Computed values

Formula; Space group; System; Functional; Mean isomer shift δ (vs. α-Fe) [mm/s]
C17H8Fe2O5; #2; 57Fe Mössbauer spectrum; r2SCAN+rVV10; -0.03